strontium magnesium ruthenium oxide (Sr₂MgRuO₆) (R3̄, #148) was studied in DFT-r2SCAN, where its local magnetic moment on Ru equals 1.07 Bohr magnetons and its local magnetic moment on O equals 0.07 Bohr magnetons.

LiAg2F4 (Fddd) was studied in DFT-r2SCAN, where its local magnetic moment on Ag equals 0.31 Bohr magnetons and its local magnetic moment on F equals 0.09 Bohr magnetons.

Sc3CoRu2Sn3 (P-62m) was studied in DFT-r2SCAN, where its local magnetic moment on Co equals 0.96 Bohr magnetons.